We ran r²SCAN+rVV10 on Ta5VRu2 in I4/mmm, #139 and found that its magnetic moment is 0.00 μB/atom.
When CaAl2B6 in Pbam, #55 is calculated with DFT-r2SCAN, the magnetic moment is 0.00 μB/atom.
When a slab cut parallel to the (0001) plane of Tc (ca. 9 Å thick, outermost technetium exchanged for iron) is calculated with DFT-PBE, the magnetic moment is 1.44 μB/atom.
We ran DFT-r2SCAN on Rb2GaTa3O10 in Cm, #8 and found that its magnetic moment is 0.00 μB/atom.